First-principles data

DFT-LDA predicts that monoclinic Sc$_{8}$Sn$_{2}$Se$_{3}$S$_{3}$ in C2/m, no. 12 (remark: doubtful: it includes the strain energy of another functional's geometry) has a ΔE$_{mix}$ vs. Cmmm Sc$_{4}$SnSe$_{3}$ and Cmmm Sc$_{4}$SnS$_{3}$ of 17.36 meV/atom.